First-principles data

ZnTe (zinc telluride) (space group P6₄22, No. 181)
functional: PBE
volume of the conventional unit cell: 160.0 Å³
number of atoms in the cell: 6

Ca₃TeO₆ (calcium orthotellurate) (space group R3̄, No. 148)
functional: MACE-MPA-0 (machine-learned potential)
volume of the conventional unit cell (hexagonal axes): 411.4 Å³
number of formula units Z: 3

InNbF₅ (space group Imma, No. 74)
functional: r²SCAN
volume of the conventional unit cell: 537.3 Å³
number of atoms in the cell: 28

Li₂BaSrI₆ (space group Amm2, No. 38)
functional: r²SCAN
volume of the conventional unit cell: 717.6 Å³
number of formula units Z: 2

Li₂RuWO₆ (space group R3, No. 146)
functional: r²SCAN+U
volume of the conventional unit cell (hexagonal axes, 30 atoms): 299.4 Å³
volume per atom: 9.980 Å³

In2O3 (space group P-3m1)
functional: PBEsol
volume of the conventional unit cell (5 atoms): 61.79 Å³
volume per atom: 12.36 Å³

LiMgPdSi (space group F4̄3m, No. 216)
functional: r²SCAN
volume of the conventional unit cell (Z = 4): 227.4 Å³

WAg₅ (space group R32, No. 155)
functional: MACE-MPA-0 (machine-learned potential)
volume of the conventional unit cell (hexagonal axes): 313.7 Å³
number of formula units Z: 3